First-principles data

r2SCAN+rVV10 gives C₂₄H₄₂As₂Br₂Pd (P1̄) a mean Bader basin volume (Pd) of 21.7 Å³, a mean Bader basin volume (C) of 10.8 Å³, a mean Bader basin volume (As) of 14.9 Å³, a mean Bader basin volume (H) of 6.6 Å³ and a mean Bader basin volume (Br) of 38.7 Å³.
r2SCAN+rVV10 predicts that FrPb₂F₅ (I4/mmm) has a mean Bader basin volume (Fr) of 33.7 Å³, a mean Bader basin volume (Pb) of 22.3 Å³ and a mean Bader basin volume (F) of 14.8 Å³.
r2SCAN predicts that YAl₂Ge (P4/mmm) has a mean Bader basin volume (Y) of 15.2 Å³, a mean Bader basin volume (Al) of 19.0 Å³ and a mean Bader basin volume (Ge) of 24.4 Å³.
r2SCAN predicts that Sc₇BiP₅ (Cmcm) has a mean Bader basin volume (Sc) of 12.1 Å³, a mean Bader basin volume (Bi) of 41.6 Å³ and a mean Bader basin volume (P) of 28.0 Å³.
r2SCAN predicts that VMn₂As (Fm3̄m) has a mean Bader basin volume (V) of 12.2 Å³, a mean Bader basin volume (Mn) of 12.8 Å³ and a mean Bader basin volume (As) of 19.4 Å³.
r2SCAN gives Sc₂W₂C₃ (C2/m) a mean Bader basin volume (Sc) of 9.9 Å³, a mean Bader basin volume (W) of 16.5 Å³ and a mean Bader basin volume (C) of 12.8 Å³.
r2SCAN predicts that MgHfNiIr (F4̄3m) has a mean Bader basin volume (Mg) of 5.1 Å³, a mean Bader basin volume (Hf) of 13.0 Å³, a mean Bader basin volume (Ni) of 16.8 Å³ and a mean Bader basin volume (Ir) of 27.1 Å³.
r2SCAN predicts that LaNiZnGa₂ (Imm2) has a mean Bader basin volume (La) of 21.9 Å³, a mean Bader basin volume (Ni) of 16.8 Å³, a mean Bader basin volume (Zn) of 16.4 Å³ and a mean Bader basin volume (Ga) of 18.9 Å³.
r2SCAN+rVV10 gives Sb3TeAt7 (P3m1) a mean Bader basin volume (Sb) of 25.5 Å³, a mean Bader basin volume (Te) of 41.8 Å³ and a mean Bader basin volume (At) of 48.6 Å³.
r2SCAN+rVV10 gives Rb₆ReP₄ (P6₃mc) a mean Bader basin volume (Rb) of 32.7 Å³, a mean Bader basin volume (Re) of 19.7 Å³ and a mean Bader basin volume (P) of 40.2 Å³.
r2SCAN+rVV10 gives CaLa₂N (R3̄m) a mean Bader basin volume (Ca) of 31.5 Å³, a mean Bader basin volume (La) of 32.7 Å³ and a mean Bader basin volume (N) of 15.8 Å³.
r2SCAN predicts that CuAl (P2₁/m) has a mean Bader basin volume (Cu) of 18.3 Å³ and a mean Bader basin volume (Al) of 8.8 Å³.